DFT results

triclinic Ge$_4$Se$_3$S [P$\bar{1}$, #2] was studied in r2SCAN+rVV10, where its second-order elastic constant C$_{11}$ equals 85.5 GPa, its second-order elastic constant C$_{12}$ equals 12.8 GPa, its second-order elastic constant C$_{13}$ equals 10.2 GPa, its second-order elastic constant C$_{22}$ equals 96.2 GPa, its second-order elastic constant C$_{23}$ equals 9.8 GPa and its second-order elastic constant C$_{33}$ equals 48.2 GPa.
Within HISS+SOC, CaNiSn3 [I4mm] is found to have a calculated band gap of 0.00 eV.
Within r2SCAN+U, trigonal RbHgCrF$_6$ [P312, #149] is found to have an E$_{hull}$ of 23 meV/atom, a crystal density of 4.54 g/cm³ and an E$_{form}$ (SOC) of -2.584 eV atom⁻¹.
Within hybrid DFT (HSE06), a hydrogen interstitial complexed with a missing nitrogen atom in β-Si$_3$N$_4$ is found to have a (2-/3-) thermodynamic transition level above the valence band edge of 5.67 eV and a (2-/3-) thermodynamic transition level below the conduction band edge of 0.10 eV.
Within DFT (r2SCAN), SrGaN [P4/nmm] is found to have a resistivity–mean free path product along the worst axis of 64.4 ×10⁻¹⁶ Ω m².
monoclinic RhTeCl [C2/m, #12] was studied in r2SCAN+SOC (remark: The undoped crystal's own electrons and holes change the coefficient by 10 μV/K or more up to 10¹⁸ per cm³ at 600 K and up to 10¹⁹ at 900 K, and the second set's often at heavier doping and lower temperature too. Those values, of which some even have their sign reversed, hang on the gap, and on giving electrons and holes the same relaxation time. r2SCAN usually makes a gap too narrow. HSE06 gives these bands a gap of 1.63 eV), where its Seebeck coefficient α at 600 K without doping equals -397 μV/K and its Seebeck coefficient α at 900 K without doping equals -278 μV/K.
N-type conduction in orthorhombic MgZr$_2$O$_5$ [Cmcm, #63] was studied in HSE06+SOC, where its (S²σ/τ)_max at room temperature equals 7.4 ×10¹⁰ W/(m K² s), its (S²σ/τ)_max at T = 600 K equals 18 ×10¹⁰ W/(m K² s) and its (S²σ/τ)_max at T = 900 K equals 26 ×10¹⁰ W/(m K² s).
Within DFT (r2SCAN), anti-ThCr2Si2-type Ce$_2$BiO$_2$ [I4/mmm, #139] is found to have a Fermi-level density of states of 1.02 per eV per atom.
Within r2SCAN shifted to the HSE06 gap, tetragonal Fr$_3$MoH$_8$ [I$\bar{4}$2m, #121] is found to have a long-wavelength index of refraction of 1.86, a high-frequency dielectric constant of 3.45, a RI at 589 nm of 1.90, a static electronic birefringence of 0.006, an optical anisotropy Δn (589 nm) of 0.012 and an Abbe coefficient of 23.
Within r2SCAN+U, Na2MoF5 [C2/c] is found to have a conduction-band effective mass along c of 0.67 m₀, a m$_e$*[010] of 15 m₀ and an electron effective mass perpendicular to the bc plane of 31 m₀.
Within DFT-PBEsol, rhombohedral Mg$_3$CdTeS$_3$ [R3m, #160] (-1% strain applied along the [11$\bar{2}$0] axis) (remark: without LO-TO splitting) is found to have a maximum zone-center phonon frequency (no LO-TO splitting) of 322 cm⁻¹.
monoclinic Cu$_2$MnFeIn$_2$O$_8$ [P2$_1$/m, #11] was studied in r2SCAN+U (remark: the magnetic order is undecided), where its maximum local magnetic moment equals 3.83 Bohr magnetons, its saturation magnetization equals 0.07 T and its energetic preference for ferromagnetism over the lowest-lying alternative ordering equals -56 meV per magnetic atom.
amorphous Zn-Mg-Al-Ga-O (cation ratio Zn:Mg:Al:Ga = 49:26:18:7) was studied in r2SCAN+rVV10 (remark: a learned potential made the glass), where its average Born effective charge of Al equals 2.68 e, its average Born effective charge of Ga equals 2.75 e, its average Born effective charge of Mg equals 1.99 e, its average Born effective charge of O equals -1.94 e and its average Born effective charge of Zn equals 2.02 e.
YbAu [Pnma] was studied in DFT (r2SCAN), where its minimum Au–Au interatomic distance equals 2.92 Å and its shortest Yb–Au bond length equals 3.01 Å.
Within DFT (r2SCAN), trigonal Sr$_2$Zn$_2$O$_2$SeS [P3m1, #156] is found to have a Kurtz–Perry effective second-harmonic generation coefficient d$_{KP}$ of 2.22 pm/V, a largest nonlinear optical coefficient d with fundamental and second harmonic polarised in the same direction of 4.46 pm/V and a Miller δ of 0.048 pm/V.
Sr2BiGaS5 [Cmc21] was studied in r2SCAN+rVV10, where its number of 3p electrons per sulfur atom in filled states equals 5.0 and its S 3p-band center vs. VBM (occupied states) equals -2.10 eV.